DFT results

r²SCAN predicts that YNiGa4 (space group Cmcm) has an rms group velocity of electrons at the Fermi energy of 7.00 10⁵ m/s, a plasma energy along the a direction of 5.45 eV, a ħω_p,b of 3.59 eV and a plasma frequency for light polarized along c of 5.09 eV. r²SCAN predicts that half-Heusler titanium cobalt antimonide (space group F-43m, cubic) has a distance between the nearest cobalt and antimony atoms of 2.53 angstrom and a distance between the nearest titanium and cobalt atoms of 2.53 angstrom.